## ZrMo3CN3 (Amm2)
HSE results
N(E) within ~0.2 eV of EF: 0.366 states/eV per atom

## Mn3Co7 (P4/mmm)
HSE results
remark: not the ground state
N(E) within ~0.2 eV of EF: 0.358 states/eV per atom
maximum atom-resolved spin moment: 3.686 Bohr magnetons